First-principles data

SrSbTeO6 (space group P-31c, No. 163) | r²SCAN | bulk modulus B0 92 GPa
alpha-PbO (space group P4/nmm) | rVV10 | orientationally averaged effective hole mass (harmonic average) 3.092 m_0
Mg3Sc4Cu (space group P4/mmm, No. 123) | optPBE-vdW | electronic DOS in a window of about ±0.4 eV centered on the Fermi energy 1.095 states/eV per atom
Hf3Nb2Ga3 (space group P6_3/mcm, No. 193) | r²SCAN | bulk modulus B0 147 GPa
Ca2CuZn2Sb3 (space group P6_3/mmc, No. 194) | r²SCAN+rVV10 | heat of formation -0.64 eV/atom
FeP2O6 (space group C2/c) | r²SCAN+U | hole effective mass at 22° from the a* axis 7.1 m_0
Dion–Jacobson CsBiNb2O7 | GW (G0W0@r²SCAN) | calculated VBM–CBM gap 4.34 eV
Hg2NiF8 (space group C2/m, No. 12) | r²SCAN+U+rVV10 shifted to the HSE06 gap | refractive index in the long-wavelength limit 2.03 | high-frequency dielectric constant 4.12 | real part of the complex refractive index at 589 nm 2.22 | long-wavelength Δn 0.191 | birefringence Δn at 589 nm 0.345 | absorption threshold for vertical transitions at α = 1 μm⁻¹ 2.53 eV
MgInSn4 (space group P2_1/c, No. 14) | r²SCAN | n(In 5s) per atom summed over filled states 1.4 | occupied In 5s band centre relative to EF -4.84 eV | n(In 5p) per atom summed over filled states 2.0 | occupied In 5p band centre relative to EF -3.72 eV | n(Sn 5s) per atom summed over filled states 1.6 | occupied Sn 5s band centre relative to EF -6.67 eV
Sr8Au2In (space group C2/m, No. 12) | r²SCAN | main component Vzz of the EFG tensor at In 0.71 ×10²¹ V/m² | asymmetry parameter of the electric field gradient at In 0.88 | modulus of the indium nuclear quadrupole coupling e²Qq/h 13.3 MHz | In NQR frequency ν_NQR (highest line) 2.07 MHz
BaAgCoF6 (space group P1, No. 1) | r²SCAN+U | bulk modulus B0 41 GPa
CaGa2Br8 (space group C2/m, No. 12) | r²SCAN+rVV10 | energy above the hull (EAH) 6 meV/atom | atomization energy per atom 3.13 eV/atom | mass density 3.76 g cm⁻³
Eu2TcH6 (space group Fm-3m, No. 225) | r²SCAN | nearest-neighbour Tc–H distance 1.78 Å | nearest-neighbour Eu–H distance 2.62 Å
FeCuSi (space group Cmcm), at 8 GPa | GGA-PBEsol | maximum distance from Fe to its first-shell neighbors 2.561 Å | ΔV/V -3.832 %
CuGaOS (space group P21/c) | r²SCAN | main component Vzz of the EFG tensor at Cu 3.11 ×10²¹ V/m² | asymmetry parameter of the electric field gradient at Cu 0.69 | modulus of the copper nuclear quadrupole coupling e²Qq/h 16.6 MHz | Cu NQR frequency ν_NQR (highest line) 8.91 MHz | main component Vzz of the EFG tensor at Ga 7.44 ×10²¹ V/m² | asymmetry parameter of the electric field gradient at Ga 0.61
CaRuPdGe2 (space group I-4m2, No. 119) | r²SCAN | calculated VBM–CBM gap 0.00 eV
Ba2CoLiN (space group P4/mmm, No. 123) | r²SCAN+rVV10 | average volume per atom 23.9 Å³ per atom
CaThI6 (space group C2/m, No. 12), ultrathin sheet, number of layers: 3 | rVV10 | cleaving energy 0.27 J m⁻²
ScSeCl (space group Pmmn, No. 59), ultrathin sheet, number of layers: 3 | PET-MAD-S 1.6+D3(BJ) (machine-learned potential) | cleaving energy 0.26 J m⁻²
Os(10-11)/GaP(110) interface | r²SCAN+rVV10 | minimum atom–atom distance between film and substrate 2.25 Å | potential step due to the interface dipole 0.862 eV
WNi6Ir (space group Fmmm) | r²SCAN | Fermi-level DOS projected onto W 5d orbitals (per eV per W atom) 0.47 | Fermi-level DOS projected onto Ni 3d orbitals (per eV per Ni atom) 0.84 | Fermi-level DOS projected onto Ir 5d orbitals (per eV per Ir atom) 1.03
W2Ru7Co (space group P3m1) | r²SCAN | electronic DOS in a window of about ±0.2 eV centered on the Fermi energy 0.857 states/eV per atom | spin polarization near the Fermi level -3.31 % | highest spin moment of any atom 1.505 μ_B
C16H8BrClF3NO (space group P-1, No. 2) | r²SCAN+rVV10 | main component Vzz of the EFG tensor at O 13.7 ×10²¹ V/m² | asymmetry parameter of the electric field gradient at O 0.15 | modulus of the oxygen nuclear quadrupole coupling e²Qq/h 8.49 MHz | O NQR frequency ν_NQR (highest line) 2.54 MHz | main component Vzz of the EFG tensor at N -7.97 ×10²¹ V/m² | asymmetry parameter of the electric field gradient at N 0.09
NiV2O6 (space group C2/c, No. 15), at T = 600 K | r²SCAN+U | single-grain lattice thermal conductivity κl (a axis, 100 nm grain) 1.6 W m⁻¹ K⁻¹ | lattice thermal conductivity along the b axis within a single 100 nm grain 1.6 W m⁻¹ K⁻¹ | lattice thermal conductivity κL of an individual 100 nm crystallite along the c axis 2.4 W m⁻¹ K⁻¹